Simulation summary

rev-vdW-DF2 run on GaAlTeS (P3m1), -2.4% biaxial strain in the (0001) plane finished: volume = 26 Å3/atom
r2SCAN+U run on Rb2PbCoO4 (#82) finished: effective valence band density of states (300 K) = 2.5e+20 per cm³, valence-band separation Ev1 − Ev2 within the VBM spin channel = 0.31 eV, separation of the valence-band edges of the two spin channels = 0.05 eV
r2SCAN with HSE06 band edges run on delta′-SrSiO3 (P21/c), interstitial O (remark: further charges may be stable) finished: (0/1-) acceptor level above the valence band = 2.76 eV, (0/1-) acceptor level below the conduction band = 3.75 eV, (1-/2-) double acceptor level above the valence band = 3.14 eV, (1-/2-) double acceptor level below the conduction band = 3.36 eV
r2SCAN+rVV10 run on AgSn2Sb2 (#12) finished: imaginary dielectric function ε2 (interband only) at 0.5 eV = 13, imaginary dielectric function ε2 (interband only) at 0.75 eV = 13, imaginary dielectric function ε2 (interband only) at 1 eV = 13, imaginary dielectric function ε2 (interband only) at 1.25 eV = 21, imaginary dielectric function ε2 (interband only) at 1.5 eV = 31, imaginary dielectric function ε2 (interband only) at 2 eV = 44
HLE16 run on AlPSiS (P3m1), sheet, 2 layers finished: hole effective mass (harmonic mean over directions) = 6.428 m₀
r2SCAN+rVV10 run on Mn2GeSe4 olivine finished: E_f = -0.7 eV/atom
DFT-r2SCAN run on CdZn5S4Se2 (#156), constrained to the MgZn5S4Se2 lattice finished: lowest zone-center optical phonon frequency (negative if imaginary) = 28.31 cm-1, average high-frequency dielectric constant = 5.806, n∞ (orientational average) = 2.410
HSE06 + SOC run on cubic Na3Sb, holes in the valence band finished: Seebeck coefficient (1e+18 cm⁻³ doping, 900 K) = 563 μV K⁻¹, Seebeck coefficient (1e+19 cm⁻³ doping, 900 K) = 516 μV K⁻¹, Seebeck coefficient (1e+20 cm⁻³ doping, 900 K) = 323 μV K⁻¹, Seebeck coefficient (1e+21 cm⁻³ doping, 900 K) = 152 μV K⁻¹
DFT-HSE06 run on SbTe2 (#12) finished: calculated minimum direct band gap = 0.46 eV
DFT-r2SCAN run on Sc4AsSe3 (Cmmm), +1% biaxial strain in the (001) plane finished: lowest zone-center optical phonon frequency (negative if imaginary) = 89.16 cm-1
DFT-r2SCAN run on Ba4Zn2Al3 (#12) finished: ωp = 2.20 eV, vF,rms = 2.75 ×10⁵ m/s, λ × ρ0 = 32.4 ×10⁻¹⁶ Ω m², min. plasma freq. = 1.48 eV, maximum Drude plasma frequency = 3.11 eV, best-axis ρλ = 19.2 ×10⁻¹⁶ Ω m²
SCAN run on PtZn2 (#139) finished: E_f = -0.4 eV/atom
DFT-r2SCAN run on Mg16MnAl12 (Cm) finished: modulus of rigidity = 30.3 GPa, modulus of elasticity = 76.7 GPa, Poisson's ratio (μ) = 0.27, volumetric mass density = 2.27 g/cm³, bulk modulus under hydrostatic loading = 55.0 GPa, A^U = 0.28
DFT-HSE06 run on NbAg4 (#87) finished: lowest zone-center optical phonon frequency (negative if imaginary) = 112.0 cm-1
r2SCAN+rVV10 run on Ba2CaSnS4 (#10) finished: occupied S 3p band center relative to the valence band maximum = -2.22 eV
HSE06+BSE run on Sr3V2O8 (C2), +1.6% biaxial strain in the (001) plane, other dimensions held finished: binding energy of the lowest Q = 0 exciton = 1.975 eV, EX (lowest bright state) = 3.813 eV, index of refraction n at a wavelength of 589 nm accounting for electron-hole attraction = 1.986
r2SCAN+rVV10 run on BiSnCl5 (C2) finished: volumetric mass density = 4.59 g/cm³, E_hull (compound itself excluded from the hull) = 7 meV atom⁻¹, cohesive energy of the solid = 3.01 eV/atom
r2SCAN+rVV10 run on film of Fe (100) on BaZrO3 (100) (remark: this method failed a lab check: work of separation) finished: separation work = 2.35 J/m2
DFT-r2SCAN run on K2InCl5·H2O (Pnma) (remark: has imaginary modes) finished: frequency of the highest polar LO mode = 3498 cm-1
LAK run on Co2HfSi2 (#139), shear strain of +1.2% between the [100] and [001] directions finished: density of electronic states g(E) within roughly 0.2 eV on either side of the Fermi level = 0.386 states/eV per atom
rev-vdW-DF2 run on Hf2MoAg (#123) finished: volume = 19 Å3/atom
r2SCAN+rVV10 run on film of PrNbO4 (110) on Ag2O (100) finished: minimum atom–atom distance between film and substrate = 2.19 Å, interface dipole = -1.00 eV
r2SCAN+U run on SrCaMnF6 (#149) finished: electron occupation of the 3d subshell per manganese atom = 5.1, occupied Mn 3d band center relative to the valence band maximum = -1.63 eV, electron occupation of the 2p subshell per fluorine atom = 5.8, occupied F 2p band center relative to the valence band maximum = -3.68 eV
r2SCAN+rVV10 run on RbPuBr5 (#15) finished: E_f = -1.7 eV/atom